First-principles data

Calculations on C6H16Ag2Br4N2 [P21/c] with r2SCAN+rVV10 yield an elastic constant C44 of 7.5 GPa, an elastic constant C55 of 7.9 GPa, an elastic constant C66 of 6.3 GPa, an elastic constant C15 of -2.8 GPa, an elastic constant C25 of -3.4 GPa and an elastic constant C35 of 1.9 GPa.
With r2SCAN+U and HSE06, we obtain for Ca2VO4 [I-42d] (remark: signs depend on the cell's orientation) a piezoelectric coefficient e14 of -0.05 C m⁻² and a piezoelectric coefficient e36 of 0.42 C m⁻².
Calculations on the (111) surface plane of Rh3Sn [Pm-3m] (11.3 Å film) with WC yield a near-Fermi-level density of states (DOS, window half-width ≈ 0.2 eV) of 1.142 states/eV per atom.
Calculations on CuAlS2(110) covered by ZrS3(001), coincidence cell 2 with r2SCAN+rVV10 with HSE06 band edges yield a valence band discontinuity ΔE_v (positive if higher in the film) of -0.908 eV and a conduction band discontinuity ΔE_c (positive if higher in the film) of -2.08 eV.
Calculations on CrO5P [Pnma] with r2SCAN+U yield an E_hull of 32 meV/atom and a calculated density of 3.22 g/cm³.
Calculations on Pd5Hf [Cmmm] (on the lattice of Pd5Zn) with r2SCAN+rVV10 yield a near-Fermi-level density of states (DOS, window half-width ≈ 0.2 eV) of 0.399 states/eV per atom.
With r2SCAN+rVV10, we obtain for AgBr4Cu2Li [I-42m] a m_n* parallel to the (001) plane of 0.28 mₑ and an electron effective mass along [001] of 0.29 mₑ.
With r2SCAN+rVV10 with HSE06 band edges, we obtain for a Bi self-interstitial (Bi_i) in BiIO4 [Pca21] (in equilibrium with the phases into which the crystal would decompose) a formation energy ΔE_f with the Fermi level at the center of the bandgap of 4.84 eV.
Calculations on AgCoCr4Se8 [F-43m] with r²SCAN yield an EFG V_zz (Ag) of 0.00 ×10²¹ V/m², an EFG V_zz (Co) of 0.00 ×10²¹ V/m², an EFG V_zz (Cr) of -0.59 ×10²¹ V/m², a η_Q(Cr) of 0.00, an abs(C_Q) for Cr of 2.13 MHz and a highest-frequency Cr NQR line of 1.07 MHz.
With LDA, we obtain for a neutral Y self-interstitial (Y_i) in MgS3Y2 [P-3m1] (24-atom cell, from the pure elements) (remark: doubtful: it includes the strain energy of another functional's geometry) a formation energy E_f of 3.40 eV.
With r2SCAN+rVV10, we obtain for WSi2N4 on PtSSe an interface binding energy of 17.5 meV/Å^2, an interlayer spacing of 3.40 Å and an interface dipole of -0.164 eV.
Calculations on Ag3Al4Ba2Mg [P-4m2] with r²SCAN yield a real dielectric function ε_1(633 nm) of -8.0 and an imaginary part of the dielectric constant at a wavelength of 633 nm of 12.
Calculations on Ag2Ge4HfZr [P4mm] with r²SCAN yield a Drude plasma frequency of 4.43 eV, a root mean square (RMS) electron velocity on the Fermi surface of 5.94 ×10⁵ m/s, a ρ·λ of 15.9 ×10⁻¹⁶ Ω m², an ω_p,min of 3.59 eV, a max. plasma freq. of 4.79 eV and a ρ_0λ along the best axis of 14.0 ×10⁻¹⁶ Ω m².
Calculations on AlF4Li [P21/c] (element: F) with r²SCAN yield a mean F 1s binding energy with a core hole, less its reference crystal's of 1.01 eV and an avg. screening shift (F 1s) of 0.17 eV.
With r²SCAN, we obtain for Ir2NiV3 [Cmmm] a largest sphere-integrated spin magnetisation of 0.61 μ_B.
With r2SCAN+rVV10, we obtain for monolayer TiS3 on TiTe2 a work per unit area to rigidly separate the interface of 0.286 J/m², an interfacial spacing of 3.51 Å, a WF of the contact of 5.01 eV and a sheet-induced vacuum level shift of 0.105 eV.
With HSE, we obtain for ScSe2Zn [P4/mmm] (remark: doubtful: it includes the strain energy of another functional's geometry) a ΔE_f of -1.16 eV per atom.
Calculations on Cr2CsO8Ti [C2/m] with r²SCAN yield a mean-field ordering temperature of 240 K, a Curie–Weiss temperature of 240 K and a spin-wave bandwidth of 379 meV.
Calculations on the (110) surface plane of kesterite Ag2GeS4Zn with the study of adsorption in HSE06 (starting from r2SCAN's structures) yield a HSE06 adsorption energy of CO of -0.34 eV.
With r2SCAN and r2SCAN+rVV10, we obtain for HfP2Se6 [R3] an electronic contribution to the dielectric constant of 7.21, an ionic part of the relative permittivity of 2.65, a refractive index of 2.69, a Δn of 0.573, a normal-incidence reflectance below the band gap of 0.209 and an α_el of 38.9 Å³ per formula unit.
Calculations on LaAuOS [Cmme] (at 600 K) with r²SCAN yield an a-axis lattice thermal conductivity of a single 100 nm grain of 1.9 W/m-K, a grain-interior phonon thermal conductivity parallel to b at 100 nm grain size of 2.3 W/m-K and a lattice thermal conductivity along the c axis within a single 100 nm grain of 0.56 W/m-K.
With r²SCAN, we obtain for Zr2Ni2Si3 [C2/m] a rigidity modulus of 77 GPa and a Young's modulus of 195 GPa.
Calculations on MgRh3Sc4 [P4/mmm] with r²SCAN yield a real dielectric function ε_1(633 nm) of -1.2 and an imaginary part of the dielectric constant at a wavelength of 633 nm of 9.1.
With r2SCAN+U, we obtain for Ba4Nb3O12Ti [Im-3m] an EFG V_zz (Ba) of -2.21 ×10²¹ V/m², a η_Q(Ba) of 0.00, an abs(C_Q) for Ba of 12.6 MHz, a highest-frequency Ba NQR line of 6.30 MHz, an EFG V_zz (Ti) of 0.00 ×10²¹ V/m² and an EFG V_zz (Nb) of -0.31 ×10²¹ V/m².